Computed values

fcc Al (100) on a cubic Bi4Si3O12 (110) substrate, fit 2 by r2SCAN+rVV10 with HSE06 band edges (remark: this method failed a lab check: a barrier's change between two metals on one substrate) -> E_c − E_F at the interface 2.23 eV, E_F − E_v at the interface 2.61 eV
C3H4N4Na2O7 (space group C2/c) by r2SCAN+rVV10 -> shortest O–H bond length 0.97 angstrom, shortest O–N bond length 1.24 angstrom, shortest C–O bond length 1.25 angstrom, shortest N–N distance 1.31 angstrom, shortest C–N bond length 1.36 angstrom, shortest Na–O bond length 2.31 angstrom
wurtzite boron arsenide, (10-10) in-plane biaxial strain of +1% by GFN1-xTB (tight binding) -> elastic strain energy 3.139 meV/atom, mean in-plane stress σ_∥ (positive = tensile) 3.781 GPa
lutetium carbodiimide (Lu2(CN2)3) (space group R-3c) by DFT (r2SCAN) -> electronic contribution to the dielectric constant 3.63, lowest optical phonon frequency at Γ 52 cm⁻¹, maximum phonon frequency ω_max at Γ (with NAC) 2273 cm⁻¹
Fe3Cr2Sb(PO4)6 (space group P1) by r2SCAN+U -> hydrostatic pressure coefficient of the energy gap -43.1 meV/GPa, computed volume deformation potential of the band gap a_V 5.70 eV, computed direct-gap volume deformation potential a_V 5.82 eV, slope of ln(magnetic moment) vs. ln(volume) 0.17, bulk modulus −V(∂P/∂V) 132 GPa
Y2Mo3O12 (space group Pba2) by DFT (r2SCAN) -> electronic contribution to the dielectric constant 3.25, phonon contribution to the static permittivity 5.08, refractive index n 1.80, birefringence δ 0.049, sub-bandgap reflectance 0.082, electronic polarisability 29.0 Å³ per formula unit [lab value: Y2Mo3O12 (phase not stated): refractive index 2.031 (at 589 nm)]
Li2PbMgO4 (space group I-4m2) by r2SCAN shifted to the HSE06 gap -> n(0) 2.04, electronic contribution to the dielectric constant 4.16, real part of the complex refractive index at 589 nm 2.13, static electronic birefringence 0.078, birefringence (λ = 589 nm) 0.089, direct absorption edge (α = 1 μm⁻¹) 3.13 eV
wurtzite aluminum nitride (space group P63mc), Mg-on-Al substitution complexed with an Al vacancy defect by hybrid DFT (HSE06) (remark: Mg_Al–v_Al(-4) may not be converged; Mg_Al–v_Al can rearrange into a lower defect) -> transition level ε(-3/-4) measured from the VBM 3.39 eV, transition level ε(-3/-4) measured down from the CBM 2.21 eV
NbVS2 (space group Pnma) by DFT (r2SCAN) -> enthalpy of formation -1.09 eV per atom
ordered SrAg4Zn0.5Hg0.5 (space group P-6m2) by DFT (r2SCAN) -> softest optical mode frequency at q = 0 (negative if unstable) 42.00 cm⁻¹
AgMgF6 (space group P-1) by r2SCAN + spin-orbit coupling -> silver orbital moment m_orb for the [−0.66 1 −0.65] spin direction 0.006 μB, silver orbital moment m_orb for the [1 0 −0.81] spin direction 0.073 μB
Rb2PrNpO6 (space group Fm-3m) by DFT (r2SCAN) (remark: 4f levels left out) -> computed smallest valence-to-conduction band separation at the same k-point 1.46 eV, computed E_g (with SOC) 1.02 eV, computed SOC-corrected minimum direct gap 1.04 eV
ZrPt6Ag (space group Amm2) by EAM (force field) -> mean atomic volume 16.1 Å³/atom
amorphous As–S (43 at.% As and 57 at.% S) by DFT (r2SCAN) (remark: a learned potential made the glass) -> static dielectric constant 8.449
ordered Hf0.5Ti0.5Ni2Al (space group P-6m2) by DFT (r2SCAN) -> electric field gradient V_zz at Hf -17.6 ×10²¹ V/m², η_Q(Hf) 0.00, magnitude of e²qQ/h at the Hf site 1435 MHz, highest nuclear quadrupole resonance frequency of hafnium 307 MHz, electric field gradient V_zz at Ti -4.66 ×10²¹ V/m², η_Q(Ti) 0.00
Tl2PtAs2S6 (space group P-3) by r2SCAN+rVV10 -> mean atomic volume 23.4 Å³/atom
TaNi5Zn4 (space group P4/mmm) by DFT (r2SCAN) -> real part of the dielectric function at 633 nm -8.5, imaginary relative permittivity (2nk) at 633 nm 17
CsCuNpS3 (space group Cmcm) by r2SCAN+rVV10 -> elastic stiffness C11 93.1 GPa, elastic stiffness C12 20.7 GPa, elastic stiffness C13 14.8 GPa, elastic stiffness C22 47.7 GPa, elastic stiffness C23 19.7 GPa, elastic stiffness C33 125 GPa
AgInTe2 (space group I-42d), Mo substituting for In, 1 in 8 by DFT (PBEsol) -> total magnetic moment per cell 1.074 μB, maximum local spin moment 0.735 μB
Li2ScO2F (space group Pmmn) by hybrid DFT (HSE06) -> computed smallest valence-to-conduction band separation at the same k-point 6.19 eV, computed E_g (with SOC) 6.18 eV
Ca3Rh3Ge8 (space group C2/m) by DFT (r2SCAN) -> absorption cross section per unit volume of a small sphere in water from 400 to 700 nm 15 μm²/μm³, absorption cross section per unit volume of a small sphere in water from 700 to 1350 nm 4.6 μm²/μm³
Na2Cu2ZrS4 (space group C2/m), Cu vacancy, in the growth that favours it most by r2SCAN with HSE06 band edges (remark: further charges may be stable) -> formation energy with the Fermi level at midgap 0.56 eV
tetragonal AlGaAs2 (100) [zincblende (110)]/cubic Si (110) interface, fit 2 by r2SCAN+rVV10 -> work of separation 2.59 J m-2, shortest film–substrate distance 2.38 angstrom, dipole potential step across the interface -0.447 eV
TlCr3S5 (space group C2/m) by DFT (r2SCAN) -> shortest Cr–S bond length 2.36 angstrom, shortest Tl–S bond length 3.15 angstrom
La4HfAs5 (space group I4) by r2SCAN+rVV10 -> absorption cross section per unit volume of a small sphere in water from 400 to 700 nm 11 μm²/μm³, absorption cross section per unit volume of a small sphere in water from 700 to 1350 nm 3.3 μm²/μm³
ordered TaW0.5Mo0.5C2 (space group P3m1), at the lattice parameters of Ta2WMoN4 by hybrid DFT (HSE06) -> computed E_g 0.00 eV
In3AlP4 (space group I-42m) by DFT (PBEsol) -> lattice parameter a 5.773 angstrom, unit-cell parameter c 11.53 angstrom
Ca5Al2Si3O14 (space group C2/c) by DFT (r2SCAN) -> static relative permittivity 15.4
Sc2ZrIr (space group Cmcm) by DFT (r2SCAN) -> elastic stiffness C11 119 GPa, elastic stiffness C12 75.6 GPa, elastic stiffness C13 65.0 GPa, elastic stiffness C22 134 GPa, elastic stiffness C23 61.5 GPa, elastic stiffness C33 107 GPa
Al2CN (space group P-4m2) by r2SCAN, from the Fermi surface -> average plasma frequency ω_p 5.18 eV
Ca3Pa2PuP6 (space group C2/m) by DFT (r2SCAN) -> protactinium site moment 0.21 μB, plutonium site moment 4.74 μB
ordered Ba1.5Ca0.5PbO3 (space group P-3m1) by DFT (r2SCAN) -> Ba 5p orbital occupancy per atom 5.9, mean energy of the filled barium 5p states measured from the valence band edge -11.33 eV, Pb 6s orbital occupancy per atom 1.5, mean energy of the filled lead 6s states measured from the valence band edge -6.05 eV, Pb 6p orbital occupancy per atom 1.5, mean energy of the filled lead 6p states measured from the valence band edge -2.00 eV